- Al1 C1 Nb1 Ti1 (space group P63mc): r²SCAN cell volume (Z = 2) 113.2 Å³